lutetium tungstate (space group #60) by r²SCAN → compression modulus 35 GPa
As₂Ba₄S (space group #227) by r²SCAN+rVV10 → effective mass of electrons 0.44 m_e
InPdY(112̄0) (space group #189), top layer 2 In, then 3 Pd by r²SCAN → E_vac − EF 3.95 eV
MgNi2O4 (space group Fd-3m), (210) surface by r²SCAN → surface energy 1.46 J/m²
Au₃Na₂Sn₅ (space group #36) by r²SCAN → total magnetic moment per atom 0.00 μ_B/atom
Sr2Au4GaAl3 (space group P-4m2) by r²SCAN → N_4d(EF) of Sr in states/(eV·Sr atom) 0.57, N_5d(EF) of Au in states/(eV·Au atom) 0.095, N_4s(EF) of Ga in states/(eV·Ga atom) 0.036, N_4p(EF) of Ga in states/(eV·Ga atom) 0.53, N_3p(EF) of Al in states/(eV·Al atom) 0.56
C₂FLa₂ (space group #15) by r²SCAN → shear modulus of elasticity 27 GPa, Young's modulus (Y) 70 GPa
AsCdSb (space group #33), temperature: 300 by Boltzmann equation in PET-MAD, on a structure that the potential relaxed and DFT didn't → average lattice thermal conductivity at 300 K from the Boltzmann transport equation with a machine-learned potential 2.54 W m-1 K-1, highest principal lattice thermal conductivity at 300 K from the Peierls–Boltzmann equation with a machine-learned force field 2.79 W m-1 K-1, MLIP-BTE phonon thermal conductivity at 300 K, minimised over all directions 2.39 W m-1 K-1, max/min LTC anisotropy at 300 K (MLIP-BTE) 1.17, isotopically pure mean κL at 300 K (MLIP, BTE) 2.55 W m-1 K-1, average fractional linewidth Γ/ω at T = 300 K from the phonon BTE with an ML potential 2.03 %
NbRu₅V₄ (space group #123) by r²SCAN → N_4d(EF) of Nb in states/(eV·Nb atom) 0.55, N_3d(EF) of V in states/(eV·V atom) 1.24, N_4d(EF) of Ru in states/(eV·Ru atom) 0.50
AlAuV₆ (space group #200) by r²SCAN → V-site Vzz -0.96 ×10²¹ V/m², EFG asymmetry parameter η at the V site 0.79, magnitude of e²qQ/h at the V site 1.21 MHz, max. NQR freq. (V) 0.241 MHz, Al-site Vzz 0.34 ×10²¹ V/m², EFG asymmetry parameter η at the Al site 0.00
F₁₈KNb₆Y (space group #146) by HSE06 → theoretical band gap Eg 2.23 eV
GaHfZn₂Zr (space group #38) by r²SCAN → resistivity × MFP, worst axis 23.0 ×10⁻¹⁶ Ω m²